DFT results

We ran the RPA on the volume (on r2SCAN's orbitals) on C1 Mg1 N2 (space group Pnma) and found that its V0 (RPA) is 10.50 Å³ per atom.
We ran the RPA on the volume (on r2SCAN's orbitals) on Ag2 Ge1 S4 Sr1 (space group Ama2) and found that its V0 (RPA) is 22.02 Å³ per atom.
We ran the RPA on the volume (on r2SCAN's orbitals) on GaSbO4·H2O (space group P-1) and found that its V0 (RPA) is 10.62 Å³ per atom.
We ran the RPA on the volume (on r2SCAN's orbitals) on Ac1 Al2 Cd2 (space group I4/mmm) and found that its V0 (RPA) is 24.01 Å³ per atom.